We ran r2SCAN on Ca2MnCuZn2Si2 in Pmmn and found that its density ρ is 4.26 g/cm³, its energy relative to the most stable decomposition products is 28 meV atom⁻¹, its E_coh is 3.35 eV/atom and its density of states at the Fermi level is 0.41 per eV per atom.

We ran r2SCAN+U on Fe2O2(TeO3) in P21/c and found that its density ρ is 5.25 g/cm³ and its energy relative to the most stable decomposition products is 1 meV atom⁻¹.

When amorphous Sb₅₃Te₄₇ (at.%) is calculated with r2SCAN+rVV10 (remark: a learned potential made the glass), the density ρ is 5.94 g/cm³.

We ran r2SCAN+U on MoZnF₆ in R3̄, #148 and found that its density ρ is 4.35 g/cm³.

We ran r2SCAN on Ce3Si2S8Cl in C2/c and found that its density ρ is 3.83 g/cm³. In experiments on Ce3Si2S8Cl (C2/c), the density is 3.904 g/cm³ (monoclinic, single crystal, X-ray density).

We ran r2SCAN on Ni₃V₅Hf₂ in Pmma, #51 and found that its density ρ is 9.26 g/cm³, its energy relative to the most stable decomposition products is 63 meV atom⁻¹, its E_coh is 5.21 eV/atom and its density of states at the Fermi level is 0.77 per eV per atom.

When amorphous Ni₃₄Zr₂₅Ti₂₄P₁₇ (at.%) is calculated with r2SCAN (remark: a learned potential made the glass), the density ρ is 6.46 g/cm³.

When monoclinic bismuth titanate is calculated with r2SCAN+U, the density ρ is 7.93 g/cm³ and the energy relative to the most stable decomposition products is -15 meV atom⁻¹. Experiment gives Bi4Ti3O12 (orthorhombic, Aea2) a density of 7.85 g/cm³.